| crystal | space group | functional | result |
|---|---|---|---|
| monoclinic ordered YSn0.5Si0.5 | No. 11 | r2SCAN meta-GGA | mean Bader basin volume (Y) 17.5 Å³; mean Bader basin volume (Sn) 34.0 Å³; mean Bader basin volume (Si) 29.8 Å³ |
| tetragonal RhPtAl | No. 107 | r2SCAN meta-GGA | mean Bader basin volume (Rh) 18.0 Å³; mean Bader basin volume (Pt) 19.6 Å³; mean Bader basin volume (Al) 4.4 Å³ |
| triclinic C12H10ClF3O3 | No. 2 | r²SCAN+rVV10 | mean Bader basin volume (C) 8.8 Å³; mean Bader basin volume (H) 6.3 Å³; mean Bader basin volume (O) 15.0 Å³; mean Bader basin volume (Cl) 28.2 Å³; mean Bader basin volume (F) 15.0 Å³ |
| Ca2Pd5Ga2Al | P4/mbm | r2SCAN meta-GGA | mean Bader basin volume (Ca) 13.1 Å³; mean Bader basin volume (Pd) 22.3 Å³; mean Bader basin volume (Ga) 13.9 Å³; mean Bader basin volume (Al) 8.9 Å³ |
| Hf3Ni2AuZn3 | P-62m | r2SCAN meta-GGA | mean Bader basin volume (Hf) 14.2 Å³; mean Bader basin volume (Ni) 17.6 Å³; mean Bader basin volume (Au) 21.8 Å³; mean Bader basin volume (Zn) 14.7 Å³ |
| orthorhombic La3Zn8Al3 | No. 71 | r2SCAN meta-GGA | mean Bader basin volume (La) 22.5 Å³; mean Bader basin volume (Zn) 19.5 Å³; mean Bader basin volume (Al) 17.7 Å³ |
| tetragonal Sc4MnRh5 | No. 123 | r2SCAN meta-GGA | mean Bader basin volume (Sc) 10.0 Å³; mean Bader basin volume (Mn) 11.5 Å³; mean Bader basin volume (Rh) 21.8 Å³ |
| rhombohedral CaGeSi | No. 166 | r2SCAN meta-GGA | mean Bader basin volume (Ca) 14.8 Å³; mean Bader basin volume (Ge) 28.1 Å³; mean Bader basin volume (Si) 26.4 Å³ |
| orthorhombic NbSi | No. 63 | r2SCAN meta-GGA | mean Bader basin volume (Nb) 14.6 Å³; mean Bader basin volume (Si) 16.1 Å³ |
| monoclinic Ti5VC5 | No. 12 | r2SCAN meta-GGA | mean Bader basin volume (Ti) 9.6 Å³; mean Bader basin volume (V) 7.9 Å³; mean Bader basin volume (C) 12.5 Å³ |
| tetragonal Ag2InAl2 | No. 127 | r2SCAN meta-GGA | mean Bader basin volume (Ag) 21.7 Å³; mean Bader basin volume (In) 22.6 Å³; mean Bader basin volume (Al) 14.3 Å³ |
| antiperovskite Mn3PtN | - | r2SCAN meta-GGA | mean Bader basin volume (Mn) 10.1 Å³; mean Bader basin volume (Pt) 23.5 Å³; mean Bader basin volume (N) 9.7 Å³ |
| orthorhombic AcGaOS2 | No. 57 | r2SCAN meta-GGA | mean Bader basin volume (Ga) 10.2 Å³; mean Bader basin volume (Ac) 22.7 Å³; mean Bader basin volume (O) 13.4 Å³; mean Bader basin volume (S) 26.4 Å³ |
| Ti3RuO8 | Immm | r2SCAN meta-GGA | mean Bader basin volume (Ti) 6.8 Å³; mean Bader basin volume (Ru) 10.7 Å³; mean Bader basin volume (O) 11.8 Å³ |
| triclinic C14H20N2NiO8S2 | No. 2 | r²SCAN+rVV10 | mean Bader basin volume (N) 12.0 Å³; mean Bader basin volume (H) 4.3 Å³; mean Bader basin volume (Ni) 8.9 Å³; mean Bader basin volume (C) 9.0 Å³; mean Bader basin volume (O) 16.3 Å³; mean Bader basin volume (S) 24.4 Å³ |
| Ca2Rh2As | Fdd2 | r2SCAN meta-GGA | mean Bader basin volume (Ca) 14.4 Å³; mean Bader basin volume (Rh) 25.9 Å³; mean Bader basin volume (As) 23.4 Å³ |
| tetragonal Ti3S | No. 82 | r2SCAN meta-GGA | mean Bader basin volume (Ti) 13.5 Å³; mean Bader basin volume (S) 19.3 Å³ |
| ZrMn6Al6 | Imm2 | r2SCAN meta-GGA | mean Bader basin volume (Zr) 15.8 Å³; mean Bader basin volume (Mn) 16.3 Å³; mean Bader basin volume (Al) 13.4 Å³ |
| Sr2CaYS4 | P2/m | r2SCAN meta-GGA | mean Bader basin volume (Sr) 18.6 Å³; mean Bader basin volume (Ca) 13.4 Å³; mean Bader basin volume (Y) 15.6 Å³; mean Bader basin volume (S) 32.2 Å³ |
| monoclinic RhSnSb | No. 14 | r2SCAN meta-GGA | mean Bader basin volume (Rh) 19.4 Å³; mean Bader basin volume (Sn) 21.4 Å³; mean Bader basin volume (Sb) 24.3 Å³ |
| orthorhombic WNi2Rh | No. 59 | r2SCAN meta-GGA | mean Bader basin volume (W) 13.4 Å³; mean Bader basin volume (Ni) 10.9 Å³; mean Bader basin volume (Rh) 14.7 Å³ |
| tetragonal La2Rh3GaSi4 | No. 115 | r2SCAN meta-GGA | mean Bader basin volume (La) 20.2 Å³; mean Bader basin volume (Rh) 20.6 Å³; mean Bader basin volume (Ga) 15.8 Å³; mean Bader basin volume (Si) 15.2 Å³ |
| tetragonal CaCu6Ga2 | No. 123 | r2SCAN meta-GGA | mean Bader basin volume (Ca) 13.8 Å³; mean Bader basin volume (Cu) 13.5 Å³; mean Bader basin volume (Ga) 19.1 Å³ |
| triclinic Ba2Cu2F7 | No. 2 | r²SCAN+U | mean Bader basin volume (Ba) 24.6 Å³; mean Bader basin volume (Cu) 12.2 Å³; mean Bader basin volume (F) 15.6 Å³ |
| orthorhombic TiCu4Al | No. 65 | r2SCAN meta-GGA | mean Bader basin volume (Ti) 9.9 Å³; mean Bader basin volume (Cu) 14.6 Å³; mean Bader basin volume (Al) 7.8 Å³ |
| tetragonal Nb2FeRu5B2 | No. 127 | r2SCAN meta-GGA | mean Bader basin volume (Nb) 12.6 Å³; mean Bader basin volume (Fe) 10.5 Å³; mean Bader basin volume (Ru) 15.4 Å³; mean Bader basin volume (B) 7.2 Å³ |
| orthorhombic Hf5ZrIn6 | No. 71 | r2SCAN meta-GGA | mean Bader basin volume (Hf) 18.6 Å³; mean Bader basin volume (Zr) 17.9 Å³; mean Bader basin volume (In) 24.4 Å³ |
| hexagonal LaW9O28 | No. 183 | r²SCAN+U | mean Bader basin volume (La) 17.6 Å³; mean Bader basin volume (W) 9.2 Å³; mean Bader basin volume (O) 14.8 Å³ |
| Sc6GeSe5 | C2/m | r2SCAN meta-GGA | mean Bader basin volume (Sc) 11.5 Å³; mean Bader basin volume (Ge) 30.1 Å³; mean Bader basin volume (Se) 29.5 Å³ |
| tetragonal Y5Pd2Au | No. 140 | r2SCAN meta-GGA | mean Bader basin volume (Y) 18.7 Å³; mean Bader basin volume (Pd) 31.4 Å³; mean Bader basin volume (Au) 41.5 Å³ |
| cubic MgIrPtGa | No. 216 | r2SCAN meta-GGA | mean Bader basin volume (Mg) 4.7 Å³; mean Bader basin volume (Ir) 21.3 Å³; mean Bader basin volume (Pt) 20.9 Å³; mean Bader basin volume (Ga) 10.8 Å³ |
| orthorhombic ordered CsAuSe0.5S0.5 | No. 38 | r²SCAN+rVV10 | mean Bader basin volume (Cs) 36.4 Å³; mean Bader basin volume (Au) 32.1 Å³; mean Bader basin volume (Se) 33.8 Å³; mean Bader basin volume (S) 30.6 Å³ |